{"formula": "cubic Rb2NaZnF6", "sg": "Fm-3m, #225", "xc": "rMS-RPBEl", "unit cell volume (Z = 4) [Å³]": 674.5}
{"formula": "trigonal CsK2ScP2O8", "sg": "P-3m1, #164", "xc": "r²SCAN", "unit cell volume (14 atoms) [Å³]": 206.5}
{"formula": "tetragonal Au2ZnGeS4", "sg": "I-42m, #121", "xc": "r2SCAN+D3(BJ)-ATM", "unit cell volume [Å³]": 334.6, "number of atoms in the cell": 16}
{"formula": "rock-salt InN", "sg": "Fm-3m, #225", "xc": "SCAN", "unit cell volume [Å³]": 100.0, "number of formula units Z": 4}
{"formula": "TiCr2", "sg": "Fd-3m", "xc": "r²SCAN", "unit cell volume [Å³]": 317.6, "number of atoms in the cell": 24}
{"formula": "antifluorite K2O", "xc": "LDA", "unit cell volume [Å³]": 236.4, "number of formula units Z": 4, "volume per atom [Å³]": 19.70}
{"formula": "cubic Sc3InN4", "sg": "Pm-3m, #221", "xc": "PET-MAD-S 1.6 (machine-learned potential)", "unit cell volume [Å³]": 93.25, "number of formula units Z": 1}
{"formula": "cubic TiCl2", "sg": "Fm-3m, #225", "xc": "r²SCAN", "unit cell volume [Å³]": 246.3, "number of formula units Z": 4}